Y₅AgSe₈ in No. 216 / r2SCAN+rVV10 / principal EFG component Vzz at the Ag site: 0.00 ×10²¹ V/m²
Th(SO4)(OH)2 in Pnma / r2SCAN / principal EFG component Vzz at the Th site: 20.5 ×10²¹ V/m² / quadrupole asymmetry parameter for thorium: 0.10 / absolute value of the nuclear quadrupole coupling constant of thorium: 1543 MHz / highest Th NQR frequency: 462 MHz / principal EFG component Vzz at the H site: 4.18 ×10²¹ V/m² / quadrupole asymmetry parameter for hydrogen: 0.03
CuV2Se4 in Fd-3m / r2SCAN / principal EFG component Vzz at the Cu site: -0.43 ×10²¹ V/m² / quadrupole asymmetry parameter for copper: 0.00 / absolute value of the nuclear quadrupole coupling constant of copper: 2.29 MHz / highest Cu NQR frequency: 1.14 MHz / principal EFG component Vzz at the V site: -3.45 ×10²¹ V/m² / quadrupole asymmetry parameter for vanadium: 0.26
FrMnAlF₆ in No. 74 / r2SCAN+U / principal EFG component Vzz at the Fr site: -1.05 ×10²¹ V/m² / quadrupole asymmetry parameter for francium: 0.66 / principal EFG component Vzz at the Mn site: -3.04 ×10²¹ V/m² / quadrupole asymmetry parameter for manganese: 0.27 / absolute value of the nuclear quadrupole coupling constant of manganese: 24.2 MHz / highest Mn NQR frequency: 7.17 MHz
Ga₂TeSeS in No. 9 / r2SCAN+rVV10 / principal EFG component Vzz at the Te site: -25.6 ×10²¹ V/m² / quadrupole asymmetry parameter for tellurium: 0.31 / principal EFG component Vzz at the Se site: -33.5 ×10²¹ V/m² / quadrupole asymmetry parameter for selenium: 0.43 / principal EFG component Vzz at the S site: -10.7 ×10²¹ V/m² / quadrupole asymmetry parameter for sulfur: 0.17
TiPd₄Pt in No. 65 / r2SCAN / principal EFG component Vzz at the Ti site: 0.43 ×10²¹ V/m² / quadrupole asymmetry parameter for titanium: 0.04 / absolute value of the nuclear quadrupole coupling constant of titanium: 2.56 MHz / highest Ti NQR frequency: 0.549 MHz
KTl2Rh3F12 in R-3m / r2SCAN / principal EFG component Vzz at the Rh site: -9.83 ×10²¹ V/m² / quadrupole asymmetry parameter for rhodium: 0.03
Mg₅Ag₄Al in No. 123 / r2SCAN / principal EFG component Vzz at the Al site: -0.41 ×10²¹ V/m² / quadrupole asymmetry parameter for aluminum: 0.00 / absolute value of the nuclear quadrupole coupling constant of aluminum: 1.44 MHz / highest Al NQR frequency: 0.431 MHz
Ta₃B₂P in No. 194 / r2SCAN / principal EFG component Vzz at the B site: 0.30 ×10²¹ V/m² / quadrupole asymmetry parameter for boron: 0.00 / absolute value of the nuclear quadrupole coupling constant of boron: 0.294 MHz / highest B NQR frequency: 0.147 MHz / principal EFG component Vzz at the P site: -0.75 ×10²¹ V/m² / quadrupole asymmetry parameter for phosphorus: 0.00
Sr2IrIn6 in P-3m1 / r2SCAN / principal EFG component Vzz at the Sr site: 0.97 ×10²¹ V/m² / quadrupole asymmetry parameter for strontium: 0.00 / absolute value of the nuclear quadrupole coupling constant of strontium: 7.15 MHz / highest Sr NQR frequency: 1.19 MHz / principal EFG component Vzz at the In site: -12.6 ×10²¹ V/m² / quadrupole asymmetry parameter for indium: 0.04
La₂Pd₄Zn₅ in No. 69 / r2SCAN / principal EFG component Vzz at the La site: 14.6 ×10²¹ V/m² / quadrupole asymmetry parameter for lanthanum: 0.04 / absolute value of the nuclear quadrupole coupling constant of lanthanum: 72.8 MHz / highest La NQR frequency: 15.6 MHz / principal EFG component Vzz at the Pd site: -4.10 ×10²¹ V/m² / quadrupole asymmetry parameter for palladium: 0.77
MgPt₇In₂P₂ in No. 139 / r2SCAN / principal EFG component Vzz at the Mg site: 0.11 ×10²¹ V/m² / quadrupole asymmetry parameter for magnesium: 0.00 / absolute value of the nuclear quadrupole coupling constant of magnesium: 0.537 MHz / highest Mg NQR frequency: 0.161 MHz / principal EFG component Vzz at the In site: 3.24 ×10²¹ V/m² / quadrupole asymmetry parameter for indium: 0.00
YMg₄In₂ in No. 136 / r2SCAN / principal EFG component Vzz at the Y site: -1.66 ×10²¹ V/m² / quadrupole asymmetry parameter for yttrium: 0.88 / principal EFG component Vzz at the Mg site: 0.68 ×10²¹ V/m² / quadrupole asymmetry parameter for magnesium: 0.61 / absolute value of the nuclear quadrupole coupling constant of magnesium: 3.26 MHz / highest Mg NQR frequency: 0.921 MHz
CaY₂Ru in No. 123 / r2SCAN / principal EFG component Vzz at the Ca site: -1.95 ×10²¹ V/m² / quadrupole asymmetry parameter for calcium: 0.00 / absolute value of the nuclear quadrupole coupling constant of calcium: 1.92 MHz / highest Ca NQR frequency: 0.412 MHz / principal EFG component Vzz at the Y site: -0.35 ×10²¹ V/m² / quadrupole asymmetry parameter for yttrium: 0.00
CsNi(SCN)₃ in No. 14 / r2SCAN / principal EFG component Vzz at the Cs site: -3.73 ×10²¹ V/m² / quadrupole asymmetry parameter for cesium: 0.58 / absolute value of the nuclear quadrupole coupling constant of cesium: 0.310 MHz / highest Cs NQR frequency: 0.064 MHz
NaLi2US4 in I-4m2 / r2SCAN / principal EFG component Vzz at the Na site: 0.42 ×10²¹ V/m² / quadrupole asymmetry parameter for sodium: 0.00 / absolute value of the nuclear quadrupole coupling constant of sodium: 1.05 MHz / highest Na NQR frequency: 0.526 MHz
Zr2NiAl3 in R-3m / r2SCAN / principal EFG component Vzz at the Zr site: -2.09 ×10²¹ V/m² / quadrupole asymmetry parameter for zirconium: 0.00 / absolute value of the nuclear quadrupole coupling constant of zirconium: 8.90 MHz / highest Zr NQR frequency: 2.67 MHz / principal EFG component Vzz at the Ni site: 1.85 ×10²¹ V/m² / quadrupole asymmetry parameter for nickel: 0.00
Tl2SbBr5 in C2 / r2SCAN+rVV10 / principal EFG component Vzz at the Tl site: 3.39 ×10²¹ V/m² / quadrupole asymmetry parameter for thallium: 0.61 / principal EFG component Vzz at the Sb site: 1.23 ×10²¹ V/m² / quadrupole asymmetry parameter for antimony: 0.49 / absolute value of the nuclear quadrupole coupling constant of antimony: 16.2 MHz / highest Sb NQR frequency: 4.65 MHz
K₂AgAl₃F₁₂ in No. 166 / r2SCAN / principal EFG component Vzz at the Al site: -2.81 ×10²¹ V/m² / quadrupole asymmetry parameter for aluminum: 0.01 / absolute value of the nuclear quadrupole coupling constant of aluminum: 9.96 MHz / highest Al NQR frequency: 2.99 MHz
Ho6CoBi2 in P-62m / r2SCAN+rVV10 / principal EFG component Vzz at the Co site: 3.48 ×10²¹ V/m² / quadrupole asymmetry parameter for cobalt: 0.00 / absolute value of the nuclear quadrupole coupling constant of cobalt: 35.3 MHz / highest Co NQR frequency: 7.57 MHz / principal EFG component Vzz at the Bi site: -5.47 ×10²¹ V/m² / quadrupole asymmetry parameter for bismuth: 0.00
SrPd₃Hf₄O₁₂ in No. 204 / r2SCAN / principal EFG component Vzz at the Sr site: 0.00 ×10²¹ V/m² / principal EFG component Vzz at the Hf site: -8.47 ×10²¹ V/m² / quadrupole asymmetry parameter for hafnium: 0.00 / absolute value of the nuclear quadrupole coupling constant of hafnium: 690 MHz / highest Hf NQR frequency: 148 MHz / principal EFG component Vzz at the O site: 7.08 ×10²¹ V/m²
La2MnRu2 in Immm / r2SCAN / principal EFG component Vzz at the La site: 5.76 ×10²¹ V/m² / quadrupole asymmetry parameter for lanthanum: 0.16 / absolute value of the nuclear quadrupole coupling constant of lanthanum: 28.7 MHz / highest La NQR frequency: 6.13 MHz / principal EFG component Vzz at the Mn site: 9.45 ×10²¹ V/m² / quadrupole asymmetry parameter for manganese: 0.42
SrAg₂GaAl in No. 129 / r2SCAN / principal EFG component Vzz at the Sr site: 1.46 ×10²¹ V/m² / quadrupole asymmetry parameter for strontium: 0.00 / absolute value of the nuclear quadrupole coupling constant of strontium: 10.8 MHz / highest Sr NQR frequency: 1.79 MHz / principal EFG component Vzz at the Ga site: -4.48 ×10²¹ V/m² / quadrupole asymmetry parameter for gallium: 0.00
ruthenium monoboride (RuB) in No. 187 / r2SCAN / principal EFG component Vzz at the Ru site: -7.42 ×10²¹ V/m² / quadrupole asymmetry parameter for ruthenium: 0.00 / absolute value of the nuclear quadrupole coupling constant of ruthenium: 82.5 MHz / highest Ru NQR frequency: 24.8 MHz / principal EFG component Vzz at the B site: -0.21 ×10²¹ V/m² / quadrupole asymmetry parameter for boron: 0.00
Rb₃Sc₃PaTe₈ in No. 166 / r2SCAN+rVV10 / principal EFG component Vzz at the Rb site: -3.82 ×10²¹ V/m² / quadrupole asymmetry parameter for rubidium: 0.60 / absolute value of the nuclear quadrupole coupling constant of rubidium: 12.3 MHz / highest Rb NQR frequency: 6.53 MHz / principal EFG component Vzz at the Sc site: -0.31 ×10²¹ V/m² / quadrupole asymmetry parameter for scandium: 0.63
Ti₄VSiSb₂ in No. 140 / r2SCAN / principal EFG component Vzz at the Ti site: 1.12 ×10²¹ V/m² / quadrupole asymmetry parameter for titanium: 0.43 / absolute value of the nuclear quadrupole coupling constant of titanium: 6.71 MHz / highest Ti NQR frequency: 1.41 MHz / principal EFG component Vzz at the V site: -3.57 ×10²¹ V/m² / quadrupole asymmetry parameter for vanadium: 0.01
TaCuAu₄ in No. 123 / r2SCAN / principal EFG component Vzz at the Ta site: 11.9 ×10²¹ V/m² / quadrupole asymmetry parameter for tantalum: 0.00 / absolute value of the nuclear quadrupole coupling constant of tantalum: 911 MHz / highest Ta NQR frequency: 195 MHz / principal EFG component Vzz at the Cu site: -0.81 ×10²¹ V/m² / quadrupole asymmetry parameter for copper: 0.00
YFe₆Si₆ in No. 191 / r2SCAN / principal EFG component Vzz at the Y site: -0.27 ×10²¹ V/m² / quadrupole asymmetry parameter for yttrium: 0.00 / principal EFG component Vzz at the Fe site: -3.72 ×10²¹ V/m² / quadrupole asymmetry parameter for iron: 0.65
Hf4Fe2Ga5 in P2/m / r2SCAN / principal EFG component Vzz at the Fe site: -4.39 ×10²¹ V/m² / quadrupole asymmetry parameter for iron: 0.24
RbYS4 in P4/nbm / r2SCAN / principal EFG component Vzz at the Rb site: -4.85 ×10²¹ V/m² / quadrupole asymmetry parameter for rubidium: 0.00 / absolute value of the nuclear quadrupole coupling constant of rubidium: 15.7 MHz / highest Rb NQR frequency: 7.83 MHz / principal EFG component Vzz at the Y site: 1.99 ×10²¹ V/m² / quadrupole asymmetry parameter for yttrium: 0.00
RbScVBr₆ in No. 163 / r2SCAN+U+rVV10 / principal EFG component Vzz at the Rb site: -2.97 ×10²¹ V/m² / quadrupole asymmetry parameter for rubidium: 0.00 / absolute value of the nuclear quadrupole coupling constant of rubidium: 9.58 MHz / highest Rb NQR frequency: 4.79 MHz / principal EFG component Vzz at the Sc site: -0.027 ×10²¹ V/m² / quadrupole asymmetry parameter for scandium: 0.00
ScAg₄ in No. 87 / r2SCAN / principal EFG component Vzz at the Sc site: -1.34 ×10²¹ V/m² / quadrupole asymmetry parameter for scandium: 0.00 / absolute value of the nuclear quadrupole coupling constant of scandium: 7.12 MHz / highest Sc NQR frequency: 1.53 MHz / principal EFG component Vzz at the Ag site: -4.28 ×10²¹ V/m² / quadrupole asymmetry parameter for silver: 0.43